Calculated properties

## Hf33.33O66.67 glass (at.%), Be incorporated on the Hf site
HSE06 results
remark: this method missed its lab check; a learned potential made the glass
standard deviation over sites of the vertical level above valence band (charge -1 to -2): 0.38 eV

## amorphous Si4O5N2, interstitial Cl
HSE06 results
remark: this method missed its lab check in oxides; a learned potential made the glass; HSE06 spreads holes too much in silica
standard deviation over sites of the vertical level above valence band (charge +1 to 0): 0.43 eV
standard deviation over sites of the vertical level above valence band (charge 0 to -1): 0.65 eV

## amorphous Al2O3, Se on O's site
HSE06 results
remark: this method missed its lab check; a learned potential made the glass; often inside a band
standard deviation over sites of the vertical level above valence band (charge +1 to +2): 0.21 eV

## amorphous Ta2O5, interstitial Ti
HSE06 results
remark: this method missed its lab check; a learned potential made the glass; only 3 of 6 sites gave a value
standard deviation over sites of the vertical level above valence band (charge +1 to +2): 0.30 eV
standard deviation over sites of the vertical level above valence band (charge 0 to +1): 0.38 eV

## amorphous SiO2, Co on Si's site
HSE06 results
remark: this method missed its lab check; a learned potential made the glass; HSE06 spreads holes too much in silica
standard deviation over sites of the vertical level above valence band (charge +1 to 0): 0.34 eV
standard deviation over sites of the vertical level above valence band (charge 0 to -1): 0.12 eV
standard deviation over sites of the vertical level above valence band (charge -1 to 0): 0.11 eV
standard deviation over sites of the vertical level above valence band (charge -1 to -2): 0.12 eV
standard deviation over sites of the vertical level above valence band (charge -2 to -1): 0.21 eV